First-principles data

Calculations on TlHSnF6 (space group P1) with DD-RSH-CAM yield a calculated widest band gap in the vicinity of the Fermi level of 7.679 eV and a calculated energy gap between occupied and unoccupied states of 7.679 eV.
With r2SCAN, we obtain for CuBSe2 (space group C2/m) (at 600 K) a v_median of heat carriers along the axis of smallest κ of 1.2 km/s.
With r2SCAN, we obtain for intermetallic ScNi2Ir (space group P4/mmm) a g(E_F) of 0.72 per eV per atom.
With r2SCAN, we obtain for Y2Mn5Co12 (space group R3m) a V/N of 14 Å3/atom.